Y8CGe3Te4 (space group R-3m, rhombohedral) by r2SCAN+rVV10 -> calculated highest occupied to lowest unoccupied eigenvalue gap 0.000 eV
Zn2Sn2NAs3 (space group C2, monoclinic), P-on-As substitution (site 1 of 2), 1 in 12 by r²SCAN -> calculated highest occupied to lowest unoccupied eigenvalue gap 0.018 eV
ordered Cd0.625Zn0.375S0.75Te0.25 (space group R3m, rhombohedral), neutral missing S atom (site 5 of 6), 48-atom cell by GGA-PBEsol -> calculated highest occupied to lowest unoccupied eigenvalue gap 0.000 eV
KAsSe2 (space group Cc, monoclinic), Cl-on-Se substitution (site 2 of 4), 1 in 16 by mBEEF -> calculated highest occupied to lowest unoccupied eigenvalue gap 0.667 eV
Cd5ZnS4Te2 (space group P3m1, trigonal), neutral missing Cd atom (site 2 of 5), 36-atom cell by LDA -> calculated highest occupied to lowest unoccupied eigenvalue gap 0.000 eV
ordered Ga0.75Al0.25As0.875Sb0.125 (space group Pmm2, orthorhombic), N-on-As substitution (site 3 of 4), 1 in 14 by LDA -> calculated highest occupied to lowest unoccupied eigenvalue gap 0.065 eV
MgHg6Te7 (space group Cm, monoclinic), neutral Hg self-interstitial, 42-atom cell by r²SCAN -> calculated highest occupied to lowest unoccupied eigenvalue gap 0.034 eV
ordered CdS0.6Se0.4 (space group Immm, orthorhombic), neutral missing S atom (site 2 of 2), 30-atom cell by LDA -> calculated highest occupied to lowest unoccupied eigenvalue gap 0.000 eV
ordered Cd0.6Hg0.4Se (space group Cm, monoclinic), In-on-Cd substitution (site 2 of 2), 1 in 9 by LDA -> calculated highest occupied to lowest unoccupied eigenvalue gap 0.000 eV
beta-MoSi2, Se-on-Mo substitution, 1 in 9 by GGA-PBEsol -> calculated highest occupied to lowest unoccupied eigenvalue gap 0.000 eV
CoAl2S4 (space group I4_1/amd, tetragonal), Hg-on-Al substitution, 1 in 8 by r2SCAN+rVV10 (remark: not the ground state; doubtful: the moment doesn't fit the electron count, so bands are partly filled on this k-mesh) -> calculated highest occupied to lowest unoccupied eigenvalue gap 0.000 eV
Sc6GaN7 (space group I4/mmm, tetragonal), Mg-on-Sc substitution (site 1 of 3), 16.7% Mg by GGA-PBEsol -> calculated highest occupied to lowest unoccupied eigenvalue gap 0.000 eV
ordered W0.25Mo0.75S0.5Te1.5 (space group Cm, monoclinic), neutral missing Mo atom (site 3 of 3), 24-atom cell by LDA -> calculated highest occupied to lowest unoccupied eigenvalue gap 0.000 eV
Al6PAs5 (space group P-4m2), neutral As-on-Al antisite (site 2 of 3), 48-atom cell by GGA-PBEsol -> calculated highest occupied to lowest unoccupied eigenvalue gap 0.000 eV, calculated largest gap near E_F 0.218 eV
ordered Ga0.5Al0.5P0.625As0.375 (space group Pmm2, orthorhombic), neutral P antisite on the Ga site (site 2 of 4), 32-atom cell by rSCAN -> calculated highest occupied to lowest unoccupied eigenvalue gap 0.000 eV
Cd2GeAs4 (space group Pnma, orthorhombic), Ga-on-Cd substitution, 1 in 8 by LDA -> calculated highest occupied to lowest unoccupied eigenvalue gap 0.000 eV